{"formula": "In1 Mg1 O4 Rh1", "sg": "#91", "case": "at 300 K", "xc": "r2SCAN", "lattice thermal conductivity within one 100 nm grain (a) [W/(m K)]": 8.8, "lattice thermal conductivity within one 100 nm grain (b) [W/(m K)]": 8.8, "lattice thermal conductivity within one 100 nm grain (c) [W/(m K)]": 10}
{"formula": "F2 N1 Ta1", "sg": "#62", "xc": "HSE06", "calculated least direct gap [eV]": 3.06, "calculated band gap with spin-orbit coupling [eV]": 2.73}
{"formula": "Cd3 S1 Te2", "sg": "#156", "xc": "r2SCAN+rVV10", "formation energy [eV/atom]": -0.56}
{"formula": "Cd3 Se2 Te3 Zn2", "sg": "#44", "case": "+2% biaxial strain in the (010) plane", "xc": "r2SCAN", "remark": "without LO-TO splitting", "highest zone-center phonon frequency [cm-1]": 193}
{"formula": "ScTiN2", "sg": "R-3m", "xc": "LDA", "density of states within about 0.2 eV of the Fermi level [states/eV per atom]": 0.327, "mean Fermi velocity [10⁵ m/s]": 5.762}
{"formula": "Ag1 Cl6 Mn2 Na1", "sg": "#146", "xc": "HSE06", "sizes of the largest moments within atomic spheres (Mn) [μB]": 4.50}
{"formula": "Ca6 In1 Mg1", "sg": "#139", "xc": "r2SCAN", "states at the Fermi level [per eV per atom]": 0.77}
{"formula": "BaSr2Np3N8", "sg": "R3m", "xc": "r2SCAN", "mean electron effective mass [m_e]": 4.60}